First-principles data

We ran GFN1-xTB (tight binding) on InGa3P3As [R3m, #160] and found that its lowest optical phonon frequency at Γ (imaginary shown as negative) is 34.34 cm^-1.

We ran HSE06 on the C-F pair (C_Si–F_i) in zinc-blende Si0.5Ge0.5 (ordered alloy) (remark: C_Si–F_i(+1) can rearrange into a lower defect; C_Si–F_i(-1) can rearrange into a lower defect) and found that its transition level (-/+) above E_v is 0.63 eV and its transition level (-/+) below E_c is 0.46 eV.

When CuCrSnTe4 [Imma, #74] is calculated with r2SCAN+rVV10, the Cu 3d PDOS per atom integrated over occupied states is 9.8, the mean energy of the filled copper 3d states measured from the Fermi level is -2.39 eV, the Cr 3d PDOS per atom integrated over occupied states is 4.8, the mean energy of the filled chromium 3d states measured from the Fermi level is -2.24 eV, the Sn 5s PDOS per atom integrated over occupied states is 1.5 and the mean energy of the filled tin 5s states measured from the Fermi level is -7.59 eV.

When a free-standing 2D crystal of HfZrTi2Se8 (ε_yy = +1%, other strain components zero, y in-plane and ⊥ shortest lattice vector) is calculated with r2SCAN, the ionization energy is 5.69 eV.